Calculated properties

We ran r²SCAN on Cu3Au-type Ir3Hf and found that its unit-cell volume is 61.12 Å³ and its number of formula units Z is 1. We ran GGA-PBEsol on AlTaHf2 in P4/mmm and found that its cell volume (Z = 1) is 75.15 Å³. We ran rigid-ion Morse (force field) on TiO2(B) in C2/m (remark: doubtful: it relaxed to a cell whose proportions differ from the given one's by over 8%) and found that its volume of the conventional unit cell (Z = 8) is 294.1 Å³ and its volume per atom is 12.25 Å³. We ran r²SCAN on GaZr2Hf in P4/mmm and found that its unit cell volume is 81.04 Å³ and its number of atoms in the cell is 4. When LuLi6P3 in P-3m1 is calculated with r²SCAN, the unit cell volume (Z = 1) is 155.9 Å³. We ran DFT-LDA on Ti3SiO8 in R-3 and found that its volume of the unit cell (hexagonal axes, 36 atoms) is 315.4 Å³. When NiCo2Ti in P4/mmm is calculated with GGA-PBEsol, the unit cell volume (Z = 1) is 44.56 Å³. We ran PET-MAD-S 1.6+D3(BJ) (machine-learned potential) on AuBa2As in R-3m and found that its unit cell volume (hexagonal axes) is 440.0 Å³, its number of formula units Z is 3 and its volume per atom is 36.67 Å³. We ran r²SCAN on Sn3MgCaS8 in R3m and found that its unit cell volume (hexagonal axes, 39 atoms) is 943.8 Å³. When Cd3O(OH)4 in P-3m1 is calculated with r2SCAN+D4, the unit cell volume is 126.0 Å³, the number of atoms in the cell is 12 and the volume per atom is 10.50 Å³. We ran DFT-LDA on zinc-blende indium monophosphide and found that its unit cell volume is 197.1 Å³, its number of formula units Z is 4 and its volume per atom is 24.63 Å³. We ran r²SCAN on Ga2Ni4La3 in C2/m and found that its cell volume V is 351.2 Å³ and its number of atoms in the cell is 18. When AgKSe in P4/nmm is calculated with GGA-PBEsol, the volume of the unit cell (Z = 2) is 150.5 Å³ and the volume per atom is 25.08 Å³. When GaSbI in P-3m1 is calculated with rev-vdW-DF2, the unit cell volume is 187.0 Å³, the number of formula units Z is 2 and the volume per atom is 31.17 Å³. When BaLiN in P4_2/mmc is calculated with r2SCAN+rVV10, the volume of the unit cell is 122.1 Å³ and the number of atoms in the cell is 6. When LiGeCl3 in R3c is calculated with rev-vdW-DF2, the unit cell volume (hexagonal axes) is 709.2 Å³ and the number of formula units Z is 6. When Y2Sc3Pt4 in P21/c is calculated with r²SCAN, the cell volume is 371.0 Å³ and the number of formula units Z is 2. When V2TaZrN4 in R-3m is calculated with GGA-PBEsol, the unit-cell volume (hexagonal axes, Z = 3) is 236.0 Å³ and the volume per atom is 9.831 Å³. We ran r²SCAN on palladium(IV) oxide in Pa-3 and found that its unit cell volume is 133.5 Å³, its number of formula units Z is 4 and its volume per atom is 11.13 Å³. We ran GGA-PBEsol on ZrSr2O2Se2 in I4/mmm and found that its unit cell volume (14 atoms) is 279.5 Å³. We ran HSE on hafnium diantimonide in I4/mmm and found that its volume of the unit cell is 135.0 Å³, its number of atoms in the cell is 6 and its volume per atom is 22.50 Å³. When GaIr2As in P-6m2 is calculated with GGA-PBEsol, the volume of the unit cell is 64.39 Å³ and the number of atoms in the cell is 4. When HfGeSi2O8 in Immm is calculated with r²SCAN, the unit cell volume is 224.6 Å³ and the number of atoms in the cell is 24. When CoPt in Pmma is calculated with HSEsol, the cell volume V (Z = 2) is 54.82 Å³. We ran PET-MAD-S 1.6 (machine-learned potential) on PdRuLaSi2 in I-4m2 and found that its unit cell volume is 178.9 Å³ and its number of formula units Z is 2. When Sn5S2Se8 in C2/m is calculated with r2SCAN+rVV10, the volume of the unit cell is 774.2 Å³ and the number of formula units Z is 2. We ran r²SCAN on ZnNaKO2 in C2/c and found that its volume of the conventional unit cell is 298.6 Å³, its number of formula units Z is 4 and its volume per atom is 14.93 Å³. When Y3P2 in Pnma is calculated with r²SCAN, the unit cell volume (Z = 4) is 470.0 Å³. When zinc aluminum telluride in P-42m is calculated with r²SCAN, the cell volume is 215.6 Å³, the number of formula units Z is 1 and the volume per atom is 30.80 Å³. When Cu7YO12 in Im-3 is calculated with r²SCAN, the conventional cell volume is 377.2 Å³ and the number of atoms in the cell is 40. We ran r2SCAN+rVV10 on MgCa7N in F-43m and found that its unit-cell volume (36 atoms) is 1183 Å³. When Mg3Al2Si3O12 in Ia-3d is calculated with r²SCAN, the conventional cell volume is 1501 Å³ and the number of atoms in the cell is 160.